Computed values

silver bismuth zinc fluoride Ag2BiZnF8 (P2/m, No. 10) by r2SCAN → silver 4d occupation number per atom 9.6, DOS-weighted average of E − E_VBM over occupied Ag 4d states -1.72 eV, bismuth 6s occupation number per atom 1.9, DOS-weighted average of E − E_VBM over occupied Bi 6s states -8.31 eV, bismuth 6p occupation number per atom 1.0, DOS-weighted average of E − E_VBM over occupied Bi 6p states -5.01 eV
Li2TiOS2 (P21/c, No. 14) by r2SCAN → titanium 3d occupation number per atom 2.4, DOS-weighted average of E − E_VBM over occupied Ti 3d states -2.91 eV, oxygen 2p occupation number per atom 4.9, DOS-weighted average of E − E_VBM over occupied O 2p states -4.00 eV, sulfur 3p occupation number per atom 4.9, DOS-weighted average of E − E_VBM over occupied S 3p states -1.41 eV
Rb2HgPdCl6 (I4/mmm) by r2SCAN+rVV10 → chlorine 3p occupation number per atom 5.6, DOS-weighted average of E − E_VBM over occupied Cl 3p states -2.91 eV
Ti3InC2 MAX phase by r2SCAN → carbon 2p occupation number per atom 3.4, mean energy of the filled carbon 2p states measured from the Fermi level -3.35 eV
barium zinc neptunium oxide Ba3Zn2NpO9 (P-3m1, No. 164) by r2SCAN → barium 5p occupation number per atom 5.9, mean energy of the filled barium 5p states measured from the Fermi level -11.17 eV, zinc 3d occupation number per atom 9.9, mean energy of the filled zinc 3d states measured from the Fermi level -5.38 eV, neptunium 6d occupation number per atom 1.9, mean energy of the filled neptunium 6d states measured from the Fermi level -4.24 eV
sodium thallium protactinium sulfide NaTl2PaS4 (P2/m, No. 10) by r2SCAN+rVV10 → thallium 6s occupation number per atom 1.9, DOS-weighted average of E − E_VBM over occupied Tl 6s states -4.27 eV, thallium 6p occupation number per atom 0.9, protactinium 6d occupation number per atom 2.7, protactinium 5f occupation number per atom 1.7, DOS-weighted average of E − E_VBM over occupied Pa 5f states -1.53 eV
intermetallic BaNiAl6 (P4/mmm, No. 123) by r2SCAN → barium 5p occupation number per atom 5.9, mean energy of the filled barium 5p states measured from the Fermi level -13.19 eV, nickel 3d occupation number per atom 8.9, mean energy of the filled nickel 3d states measured from the Fermi level -2.06 eV, aluminum 3p occupation number per atom 2.3, mean energy of the filled aluminum 3p states measured from the Fermi level -2.96 eV
C22H22CuN8O4 (P-1, No. 2) by r2SCAN+rVV10 → nitrogen 2p occupation number per atom 3.7, DOS-weighted average of E − E_VBM over occupied N 2p states -4.78 eV, hydrogen 1s occupation number per atom 0.6, DOS-weighted average of E − E_VBM over occupied H 1s states -6.30 eV